At the HSE06 level, Fr1 Se3 U1 (Pm-3m, No. 221) shows a theoretical VBM–CBM gap of 1.01 eV.